compound  space group  functional  result
Ca2Rh3PtAs4  P-4m2  DFT (r2SCAN)  mass per unit volume 8.06 g/cm³
BaSr2Fe2PbO9  #164  DFT (r2SCAN)  mass per unit volume 6.714 g/cm³; ⟨d_NN⟩ 2.113 Å; lattice parameter along the a axis 5.657 Å; unit-cell parameter c 6.920 Å; average bond length from Ba to its 12 closest atoms 2.830 Å; average bond length from Sr to its 12 closest atoms 2.829 Å
Cs3PO2S2  #44  DFT (PBEsol)  mass per unit volume 3.706 g/cm³; ⟨d_NN⟩ 2.275 Å; lattice parameter along the a axis 6.688 Å; b lattice parameter 10.19 Å; unit-cell parameter c 6.915 Å; ⟨d_NN⟩ (P site, 2-fold coordination) 1.538 Å
Y5Co2Te2  #63  DFT (r2SCAN)  mass per unit volume 5.98 g/cm³; E_compound − E_competing phases -8 meV/atom; cohesive energy E_c 4.62 eV per atom; total density of states (TDOS) at E_F 0.66 per eV per atom